Computed values

r2SCAN predicts that FeTlAs [P4/mmm] has an energy above the convex hull of competing phases of 42 meV per atom and a DOS(EF) of 0.36 per eV per atom. r2SCAN gives Li2Cu2O3 [Immm] an energy above the convex hull of competing phases of 44 meV per atom. r2SCAN gives KAg2F7 [C2] an energy above the convex hull of competing phases of 39 meV per atom. r2SCAN predicts that Ti3Ir2PdGa3 [P-62m] has an energy above the convex hull of competing phases of -25 meV per atom. r2SCAN+rVV10 gives HfBeB [Pmmm] an energy above the convex hull of competing phases of 32 meV per atom. r2SCAN gives NH4B9N9(BF3)(B2F7) [P1] an energy above the convex hull of competing phases of 17 meV per atom. r2SCAN+rVV10 predicts that Al9BAsN9 [P3m1] has an energy above the convex hull of competing phases of 72 meV per atom. r2SCAN+rVV10 gives Ba2PdUO6 [C2/m] an energy above the convex hull of competing phases of 25 meV per atom. r2SCAN+rVV10 gives NaIn5Se4S4 [F-43m] an energy above the convex hull of competing phases of 8 meV per atom. r2SCAN+rVV10 gives ThBN [Cmcm] an energy above the convex hull of competing phases of -7 meV per atom and a DOS(EF) of 0.26 per eV per atom. r2SCAN gives RbNaTa2O6 [Amm2] an energy above the convex hull of competing phases of 23 meV per atom. r2SCAN predicts that NaPdGa [Pnma] has an energy above the convex hull of competing phases of 26 meV per atom and a DOS(EF) of 0.33 per eV per atom. r2SCAN+rVV10 predicts that Li2HgSc2Te5 [R3m] has an energy above the convex hull of competing phases of 39 meV per atom. r2SCAN+rVV10 gives Zr3N3SCl [R-3m] an energy above the convex hull of competing phases of 0 meV per atom and a cohesive energy of 6.69 eV atom⁻¹. r2SCAN+D4 gives GeCl3 [R-3] an energy above the convex hull of competing phases of 8 meV per atom. r2SCAN+U+rVV10 gives Mn2MoO4 [C2/c] an energy above the convex hull of competing phases of 0 meV per atom. r2SCAN+rVV10 predicts that Lu3Y2P4 [R-3m] has an energy above the convex hull of competing phases of 40 meV per atom and a DOS(EF) of 0.36 per eV per atom. r2SCAN predicts that K2RuTaO6 [P4/mmm] has an energy above the convex hull of competing phases of 23 meV per atom. r2SCAN gives KTh2Nb3O12 [Cmc21] an energy above the convex hull of competing phases of 45 meV per atom. r2SCAN+rVV10 predicts that MnOCl2 [Immm] has an energy above the convex hull of competing phases of 170 meV per atom. r2SCAN predicts that ordered Zr0.5Ti1.5As [I4/mmm] has an energy above the convex hull of competing phases of 24 meV per atom and a DOS(EF) of 0.54 per eV per atom. r2SCAN+U predicts that CdMnO2 [R-3m] has an energy above the convex hull of competing phases of 15 meV per atom. r2SCAN gives Th2Pd3Ge4 [Cmcm] an energy above the convex hull of competing phases of 23 meV per atom, a cohesive energy of 5.20 eV atom⁻¹ and a DOS(EF) of 0.45 per eV per atom. r2SCAN predicts that K2Cu9S6 [Pmm2] has an energy above the convex hull of competing phases of 23 meV per atom and a DOS(EF) of 0.21 per eV per atom. r2SCAN gives ZrRh6Si4 [P-6m2] an energy above the convex hull of competing phases of -25 meV per atom and a DOS(EF) of 0.34 per eV per atom. HSE06 gives CaHgO2 [R-3m] an energy above the convex hull of competing phases of -129 meV per atom. PBE predicts that NaCuSe [P4/nmm] has an energy above the convex hull of competing phases of 43 meV per atom. r2SCAN gives Ag3F8 [P-1] an energy above the convex hull of competing phases of 11 meV per atom. vdW-DF3-opt2 predicts that CaGaBr3 [R-3] has an energy above the convex hull of competing phases of 28 meV per atom. r2SCAN predicts that TiWMoC3 [R3m] has an energy above the convex hull of competing phases of 17 meV per atom and a DOS(EF) of 0.10 per eV per atom. r2SCAN predicts that MnFeCoNi [F-43m] has an energy above the convex hull of competing phases of 60 meV per atom and a DOS(EF) of 0.55 per eV per atom. r2SCAN gives ScCoSn [P42/mmc] an energy above the convex hull of competing phases of 252 meV per atom and a DOS(EF) of 0.69 per eV per atom.